Computed values

* orthorhombic LiSiBO4 in C222_1: r2SCAN meta-GGA volume of the unit cell 264.9 Å³, number of formula units Z 4
* hexagonal GeSb4Te7 in P-3m1: r2SCAN+D4 volume of the unit cell (Z = 1) 382.7 Å³
* trigonal K2Ti3Sb2Te2 in P-3m1: r2SCAN+rVV10 conventional cell volume (Z = 1) 266.3 Å³
* rhombohedral As2Ga2AlSb5 in R3m: r2SCAN meta-GGA unit cell volume (hexagonal axes) 941.0 Å³, number of formula units Z 3, volume per atom 31.37 Å³
* triclinic SnPbCl4 in P-1: PET-OMat-S (machine-learned potential) cell volume V 369.6 Å³, number of atoms in the cell 12
* triclinic C14H14Br2N2OZn in P-1: HSE06+D3 unit cell volume 781.4 Å³, number of atoms in the cell 68, volume per atom 11.49 Å³
* monoclinic Ta2SnS6 in C2/m: PBE+D3(BJ) cell volume V 356.7 Å³, number of formula units Z 2, volume per atom 19.82 Å³
* rhombohedral Rh2PtCuAl4 in R-3m: r2SCAN meta-GGA unit-cell volume (hexagonal axes) 322.5 Å³, number of atoms in the cell 24